DFT results

VRuSi (space group I4mm) by PET-OMat-S (machine-learned potential) → unit-cell volume 77.57 Å³, number of formula units Z 2
BaNb2O5 (space group Cmmm) by r²SCAN → unit-cell volume 205.6 Å³, number of atoms in the cell 16
La3ScO (space group Pm-3m) by r2SCAN+SOC → unit-cell volume (5 atoms) 134.7 Å³
NaTl2CrBr6 (space group P2_1/c) by r2SCAN+U+rVV10 → unit-cell volume 581.8 Å³, number of atoms in the cell 20
La2Co3RuGe4 (space group P-4m2) by r²SCAN → unit-cell volume (10 atoms) 176.6 Å³
TbFeB (space group P4/nmm) by r²SCAN → unit-cell volume (6 atoms) 95.76 Å³
Bi2Os2O7 (space group Fd-3m) by PBEsol → unit-cell volume (88 atoms) 1105 Å³, volume per atom 12.56 Å³
SrTaTeO6 (space group P-31c) by r²SCAN → unit-cell volume 268.0 Å³, number of atoms in the cell 18, volume per atom 14.89 Å³
Ga2B2P3Sb (space group R3m) by r²SCAN → unit-cell volume (hexagonal axes, 24 atoms) 421.3 Å³
Hf3C2N (space group P-3m1) by r²SCAN → unit-cell volume (6 atoms) 73.32 Å³
YNiZn4 (space group F-43m) by MACE-MPA-0 (machine-learned potential) → unit-cell volume (24 atoms) 379.8 Å³
W2SiC (space group Imm2) by HSE06 → unit-cell volume 100.9 Å³, number of atoms in the cell 8
Li5Sn2 (space group R-3m) by r²SCAN → unit-cell volume (hexagonal axes) 379.7 Å³, number of formula units Z 3, volume per atom 18.08 Å³
ZrWMo (space group Imma) by r²SCAN → unit-cell volume 220.6 Å³, number of atoms in the cell 12, volume per atom 18.38 Å³
TaMnRuAl (space group F-43m) by r²SCAN → unit-cell volume (Z = 4) 225.0 Å³
Ba2Mg4Au2ZnCd (space group P4mm) by HSEsol → unit-cell volume 519.7 Å³, number of formula units Z 2